Simulation summary

Compound	Symmetry	Method	Polycrystalline shear wave velocity [km s⁻¹]	θ_D^el [K]
Na₄ZnAsP	R3m	PET-OMat-S (machine-learned potential)	2.274	253.3
Ir₂RhCo₂	Cmcm	PET-OMat-S (machine-learned potential)	3.105	436.0